| Compound | Symmetry | System | Theory | Remark | Result |
|---|---|---|---|---|---|
| Ba₆As₂PN | P2₁/c, No. 14 | - | r2SCAN+rVV10 | - | computed VBM–CBM gap 0.82 eV |
| Ca₄YScN₄ | P-3m1, No. 164 | spin-orbit: if heavy | phonons alone in r2SCAN, at 300 K | - | ρph(300 K) from r2SCAN with any SOC correction 7.83 uOhm cm; electron MFP at 300 K (r²SCAN, incl. SOC correction if any) 58.4 nm |
| In₂V₂O₇ | Fd-3m, No. 227 | - | Meep, on r2SCAN+U with the gap of HSE06 | - | WGP extinction ratio at 365 nm 2.5 dB; transmission of the wire grid at 365 nm 92 % |
| RuPdZnAl | F-43m, No. 216 | - | r²SCAN | - | 4d-projected local density of states at the Fermi level per eV per ruthenium atom 0.77; 4d-projected local density of states at the Fermi level per eV per palladium atom 0.16; 3d-projected local density of states at the Fermi level per eV per zinc atom 0.016; 3p-projected local density of states at the Fermi level per eV per aluminum atom 0.14 |
| ordered Hf₀.₈Zr₀.₂S₁.₈Se₀.₂ | P3m1, No. 156 | neutral native Hf interstitial (Hfᵢ), supercell of 60 atoms | DD-RSH-CAM | - | computed largest energy gap near the Fermi level 0.541 eV; computed energy separation between the highest filled and lowest empty states 0.000 eV |
| Zn₂SiF₈ | C2/m, No. 12 | - | PBEsol | - | formation energy from the elements -2.64 eV atom⁻¹ |
| Nb₂Ru₃Ge₂ | R3m, No. 160 | n-type carriers | HSE06 + SOC | - | Seebeck coefficient S at T = 600 K and doping concentration 1e+18 cm⁻³ -528 μV K⁻¹; Seebeck coefficient S at T = 600 K and doping concentration 1e+19 cm⁻³ -338 μV K⁻¹; Seebeck coefficient S at T = 600 K and doping concentration 1e+20 cm⁻³ -156 μV K⁻¹; Seebeck coefficient S at T = 600 K and doping concentration 1e+21 cm⁻³ -44 μV K⁻¹ |
| Pd₉PtSn₂ | P4/mmm, No. 123 | - | r²SCAN | - | Sn-site Vzz -1.94 ×10²¹ V/m²; (Vxx − Vyy)/Vzz at the Sn site 0.00 |
| YAuZn4 | Cmcm | - | r²SCAN | - | Y-site Vzz 5.75 ×10²¹ V/m²; (Vxx − Vyy)/Vzz at the Y site 0.81 |
| UV2O6 | P-31m | (11-20) surface, 4.9 Å film | PBEsol+SOC | - | highest spin magnetic moment among all atomic sites 0.183 μB; max. abs. orbital moment on a single atom 0.116 μB |
| V₃B₂ | P4/mbm, No. 127 | dilute O atom occupying a B lattice site (O_B) | r²SCAN | with a chemical potential of -1.99 eV for the replaced atom | enthalpy of dissolution of the solute from its elemental form -2.21 eV |
| fluorite thorium dioxide | - | evaluated at temperature T = 600 K | r²SCAN | - | cubic force at classical thermal amplitudes (% of harmonic) 17; percent of heat-carrying phonon scattering due to four-phonon processes 7; percentage of κ_lat carried by phonon coherences 6 |